We ran r²SCAN on La₆RuIrPt₂ [R3] (remark: metallic, and in good metals electrons carry most of the heat) and found that its B/G ratio is 2.74, its longitudinal speed of sound is 2.92 km s⁻¹, its transverse elastic wave velocity v_t is 1.45 km s⁻¹, its Debye sound velocity v_D is 1.63 km s⁻¹, its T_Debye is 155 K and its lower limit of lattice thermal conductivity is 0.33 W/m-K.
When C₆H₉NO₆ [Cc] is calculated with r²SCAN+rVV10, the B/G ratio is 2.66, the longitudinal speed of sound is 4.39 km s⁻¹, the transverse elastic wave velocity v_t is 2.20 km s⁻¹, the Debye sound velocity v_D is 2.46 km s⁻¹, the T_Debye is 363 K and the lower limit of lattice thermal conductivity is 1.2 W/m-K.